Calculated properties

Task: estimate the SevenNet-l3i5+D3(BJ) (machine-learned potential) result for LiNbO3 (space group P4mm, #99).
Answer: volume of the unit cell (5 atoms) 64.48 Å³

Q: What does DFT (r2SCAN) give for Zr2Co2Ag (space group P4/mbm)?
A: The unit-cell volume (Z = 2) is 166.8 Å³ and the volume per atom is 16.68 Å³.

Task: estimate the DFT-PBEsol result for Na2In2GeS6 (space group Cc).
Answer: conventional cell volume 1112 Å³ and number of atoms in the cell 44

Task: estimate the DFT (r2SCAN) result for ScTi2N2 (space group R-3m).
Answer: unit-cell volume (hexagonal axes) 179.7 Å³, number of atoms in the cell 15 and volume per atom 11.98 Å³

Q: What does DFT (r2SCAN) give for MgPtBi (space group F-43m)?
A: The unit cell volume is 270.1 Å³, the number of atoms in the cell is 12 and the volume per atom is 22.51 Å³.

Q: What does optPBE-vdW give for NbS2 (space group Cm, #8)?
A: The cell volume (Z = 2) is 121.7 Å³.

Q: What does B3PW91 give for CsY2TlSe4 (space group P-6m2)?
A: The volume of the unit cell (Z = 1) is 248.1 Å³.

Q: What does r2SCAN+rVV10 give for SnGeCl2F2 (space group P2_1, #4)?
A: The unit-cell volume is 257.9 Å³, the number of formula units Z is 2 and the volume per atom is 21.49 Å³.